Simulation summary

Compound & Space group & Method & Result \\
\hline
cubic ScZrAgIn & F$\bar{4}$3m, #216 & DFT-r2SCAN & volume of the unit cell (Z = 4) 340.6 Å³ \\
Sn2Si3Se6 & C2 & PET-MAD-S 1.6 (machine-learned potential) & volume of the unit cell 535.4 Å³; number of formula units Z 2 \\